Simulation summary

| Formula | Symmetry | Method | Result |
|---|---|---|---|
| tetragonal In2PdIr | P4/mmm | r²SCAN | average Bader charge of Ir -0.95 e; average Bader charge of Pd -0.56 e; average Bader charge of In 0.75 e |
| Rb2AuHCl6 | I4/mmm | r2SCAN+rVV10 | average Bader charge of Rb 0.89 e; average Bader charge of Au 0.83 e; average Bader charge of H 0.41 e; average Bader charge of Cl -0.50 e |
| Sc4TiPd5 | P4/mmm | r²SCAN | average Bader charge of Sc 1.59 e; average Bader charge of Ti 1.40 e; average Bader charge of Pd -1.55 e |
| Ca3ZnIn3Ge2 | P-62m | r²SCAN | average Bader charge of Ca 1.36 e; average Bader charge of Zn -0.57 e; average Bader charge of In -0.24 e; average Bader charge of Ge -1.40 e |
| tetragonal GaZnPdNi | P4mm | r²SCAN | average Bader charge of Ni -0.30 e; average Bader charge of Pd -0.52 e; average Bader charge of Zn 0.35 e; average Bader charge of Ga 0.47 e |
| orthorhombic LaSi3N5 | P2_12_12_1 | r²SCAN | average Bader charge of La 2.07 e; average Bader charge of Si 3.19 e; average Bader charge of N -2.33 e |
| dufrenoysite Pb2As2S5 | - | r²SCAN | average Bader charge of Pb 1.12 e; average Bader charge of As 0.86 e; average Bader charge of S -0.79 e |
| La2MnSnSe5 | Cmc21 | r2SCAN+rVV10 | average Bader charge of La 1.84 e; average Bader charge of Mn 1.04 e; average Bader charge of Sn 0.90 e; average Bader charge of Se -1.13 e |